r2SCAN+rVV10 predicts that BiPbK in Imm2 has an energy above the hull (EAH) of 8 meV atom⁻¹, an E_coh of 2.55 eV/atom, a total density of states (TDOS) at EF of 0.19 per eV per atom, a bare linear specific-heat coefficient γb of 1.32 mJ/(mol K²), a crystal density of 7.08 g/cm³ and a heat of formation with spin-orbit effects included of -0.366 eV/atom.

DFT-r2SCAN gives ordered Zr0.25Ti0.75V2 in Cm an energy above the hull (EAH) of 91 meV atom⁻¹, an E_coh of 4.68 eV/atom, a total density of states (TDOS) at EF of 1.54 per eV per atom, a bare linear specific-heat coefficient γb of 10.92 mJ/(mol K²) and a crystal density of 5.72 g/cm³.